Calculated properties

We ran r2SCAN on Cu3Si3B2 in #1 and found that its volume of the conventional unit cell is 613.4 Å³ and its number of formula units Z is 6.

When the Ta-V compound Ta5V in #123 is calculated with HISS, the cell volume is 104.1 Å³, the number of atoms in the cell is 6 and the volume per atom is 17.34 Å³.

When HgTl4P4Te in #160 is calculated with MS0, the unit cell volume (hexagonal axes) is 865.6 Å³, the number of atoms in the cell is 30 and the volume per atom is 28.85 Å³.

We ran r2SCAN on InAl3NSb3 in #160 and found that its conventional cell volume (hexagonal axes, 24 atoms) is 587.8 Å³.

We ran EAM (force field) on FeCoNi in P2/m and found that its unit-cell volume is 67.24 Å³ and its number of atoms in the cell is 6.

We ran PBE+U on lithium chromium aluminum oxide (Li2Cr2Al2O7) in #163 and found that its cell volume V (26 atoms) is 352.3 Å³ and its volume per atom is 13.55 Å³.

We ran BEEF-vdW on Heusler Ru2MnGa and found that its unit cell volume is 217.6 Å³ and its number of formula units Z is 4.

We ran r2SCAN on titanium gallium silicide (TiGa3Si2) in #59 and found that its unit cell volume (Z = 12) is 1158 Å³.

When Nb2Al in P42/mnm is calculated with r2SCAN, the conventional cell volume is 512.7 Å³ and the number of formula units Z is 10.

We ran PBEsol on tin silicide (SnSi3) in #12 and found that its unit-cell volume is 371.3 Å³ and its number of formula units Z is 4.

When antiperovskite Sr3PbO in Pm-3m is calculated with MACE-MPA-0 (machine-learned potential), the unit cell volume is 139.8 Å³ and the number of formula units Z is 1.

When Bi3InSe6 in R3m is calculated with HSE06+D3, the cell volume V (hexagonal axes) is 793.5 Å³ and the number of atoms in the cell is 30.

We ran HSE06 on Au8Zn2Cd in C2/m and found that its unit cell volume (22 atoms) is 379.1 Å³ and its volume per atom is 17.23 Å³.

We ran revPBE on δ′-LiAl3 in Pm-3m and found that its unit cell volume (4 atoms) is 66.48 Å³.

We ran HSE06+D3 on Rb2Na2Sn2Sb2BrCl in #164 and found that its conventional cell volume is 313.8 Å³, its number of atoms in the cell is 10 and its volume per atom is 31.38 Å³.

When Al3P2As in #44 is calculated with PBE, the unit cell volume is 261.2 Å³, the number of atoms in the cell is 12 and the volume per atom is 21.76 Å³.

When terbium silver silicide (TbAg2Si2) in #139 is calculated with r2SCAN, the conventional cell volume (Z = 2) is 184.5 Å³ and the volume per atom is 18.45 Å³.

We ran PBEsol on Ti2Pt2GePb in #160 and found that its unit cell volume (hexagonal axes) is 339.2 Å³ and its number of formula units Z is 3.

When γ-brass Au5Cd8 is calculated with r2SCAN, the unit cell volume (52 atoms) is 1000 Å³.

When Hf(AsO4)Cl in #12 is calculated with r2SCAN, the unit cell volume (28 atoms) is 389.5 Å³.

When zirconium titanium silicide (Zr3Ti2Si3) in #63 is calculated with PBEsol, the conventional cell volume is 559.0 Å³, the number of formula units Z is 4 and the volume per atom is 17.47 Å³.

We ran PBEsol on the Pd-Cu-Sn compound Pd2CuSn in #225 and found that its unit-cell volume is 242.1 Å³ and its number of formula units Z is 4.

We ran r2SCAN on hafnium zirconium oxide (HfZrO4) in #125 and found that its cell volume (12 atoms) is 133.1 Å³.

When CoNb2O6 in P42/mnm is calculated with PBE, the unit-cell volume (Z = 2) is 210.9 Å³.

When Y2SeS in P4/mmm is calculated with PET-OMAD-S (machine-learned potential), the unit cell volume is 86.66 Å³ and the number of atoms in the cell is 4.

When tantalum silicide (Ta2Si) in #140 is calculated with PBEsol, the cell volume is 189.7 Å³, the number of atoms in the cell is 12 and the volume per atom is 15.81 Å³.

When calcium magnesium tin oxide (CaMgSn2O6) in #44 is calculated with PBEsol, the cell volume V is 239.4 Å³, the number of formula units Z is 2 and the volume per atom is 11.97 Å³.

We ran AM05 on LaIr2AsSi in #107 and found that its volume of the conventional unit cell (Z = 2) is 175.1 Å³.

When the Nb-Au-Ga compound NbAuGa in #187 is calculated with PBEsol, the unit cell volume is 49.11 Å³ and the number of formula units Z is 1.

When NaFePd2O6 in P21/m is calculated with r2SCAN+U, the cell volume is 260.8 Å³ and the number of atoms in the cell is 20.

We ran r2SCAN+rVV10 on lead bismuth nickel oxide (PbBi2NiO6) in #14 and found that its conventional cell volume (20 atoms) is 261.4 Å³.

We ran PBEsol on Ba6SeSTe4 in #12 and found that its conventional cell volume is 931.1 Å³, its number of formula units Z is 2 and its volume per atom is 38.80 Å³.